Computed values

| Formula | Symmetry | Case | Method | Result |
|---|---|---|---|---|
| ZrS3 | Cmcm, No. 63 | - | HSE06 with spin–orbit coupling | intrinsic carrier conc. (T = 900 K) 2.1e+15 per cm³ |
| Sn2Ge2Si3C | Pm, No. 6 | - | DFT-PBEsol | near-Fermi-level density of states (DOS, window half-width ≈ 0.4 eV) 0.139 states/eV per atom; ΔH_mix relative to Ge4Si3C (R3m) and Sn4Si3C (R3m) 20.50 meV/atom |
| YZnPO | P4/nmm, No. 129 | - | DFT-r2SCAN | average QTAIM atomic volume of Y 13.7 Å^3; average QTAIM atomic volume of Zn 12.8 Å^3; average QTAIM atomic volume of P 26.1 Å^3; average QTAIM atomic volume of O 12.8 Å^3 |
| Mg3BiN | Pm-3m, No. 221 | aluminum incorporated on the magnesium sublattice (Al_Mg), optimal growth conditions for forming the defect | r2SCAN with HSE06 band edges | defect formation energy at the valence band maximum (q = +1) 1.18 eV; defect formation energy at the valence band maximum (q = 0) 2.44 eV |
| Pd(SO4)2 | C2/m, No. 12 | 300 K | r2SCAN+rVV10 | cubic anharmonicity of the forces at classical thermal amplitudes as a percentage of the harmonic term 13 |
| LaPS | Pnma, No. 62 | - | DFT-r2SCAN | a-axis hole mass mh,a 1.3 m₀; m*h,b 3.3 m₀; mh* along c 12 m₀ |
| Ta2Te3 | C2/m, No. 12 | (2 0 -1) surface, Te-terminated, with Te and Te beneath | r2SCAN+rVV10 | outward relaxation of surface Te atoms relative to the slab center -0.01 Å |
| AgZr2TeO8 | C2/m, No. 12 | - | DFT-r2SCAN | calculated bandgap energy 0.7 eV |
| Co2CuSi2 | P4/mbm, No. 127 | - | DFT-r2SCAN | formation enthalpy -0.3 eV per atom |
| cubanite (CuFe2S3) | - | 300 K | DFT-r2SCAN | cubic anharmonicity of the forces at classical thermal amplitudes as a percentage of the harmonic term 22; 4ph percentage of the scattering rate of heat-carrying modes 11; coherences' conductivity κC as a percentage of total lattice thermal conductivity 3 |
| SrZnOTe | P63mc, No. 186 | neutral antisite zinc on the strontium sublattice (Zn_Sr), calculated in a cell of 32 atoms | HSEsol | calculated width of the largest electronic gap close to EF 2.253 eV; calculated HOMO-LUMO gap 2.253 eV |
| Ca5Ag2Si2 | Cmce, No. 64 | - | DFT-r2SCAN | reflectance dip wavelength 560 nm; reflectance R(λ_dip) 38 % |
| SrAg2SnSe4 | I222, No. 23 | - | r2SCAN+rVV10 | atomic volume 26 Å3/atom |
| Ba3TaAs3O | Pnma, No. 62 | (0 1 0) surface, Ba-terminated, with As beneath, from the bulk band edges | DFT-HSE06 | surface electron affinity χ 1.9 eV |
| Nd4N2Se3 | C2/c | - | DFT-r2SCAN | m*_DOS (electrons) 1.7 m₀; conduction band effective density of states Nc at 300 K 5.5e+19 per cm³; CB1–CB2 separation 0.66 eV; effective mass of a hole (m*h) 1.1 m₀; hole density-of-states effective mass 2.3 m₀; effective DOS Nv (T = 300 K) 8.6e+19 per cm³ |
| SrTaSbO6 | P-31c | - | r2SCAN with spin–orbit coupling | magnitude of the valence-band spin splitting 0.00 meV; VB spin-splitting coefficient α 0.00 eV Å; magnitude of the conduction-band spin splitting 0.00 meV; conduction-band spin-splitting constant α 0.00 eV Å |